First-principles data

At the PBEsol level, Ta2MoPd [P4/mmm, no. 123] shows a cell volume V (4 atoms) of 65.15 Å³ and a volume per atom of 16.29 Å³.
According to r2SCAN+U, KTlUBr6 [P-31c, no. 163] has a unit cell volume (18 atoms) of 730.4 Å³.
According to r2SCAN, PbBi2Te4 [I-4m2] has a volume of the unit cell of 511.2 Å³ and a number of formula units Z of 2.
According to BLYP, B2 TiRu [Pm-3m] has a volume of the conventional unit cell (Z = 1) of 30.52 Å³ and a volume per atom of 15.26 Å³.